formula  symmetry  method  V/N [Å^3/atom]
Na2CdCl4  Pbam  r2SCAN+rVV10  22.9
half-Heusler LaAuPb  -  r2SCAN  29.2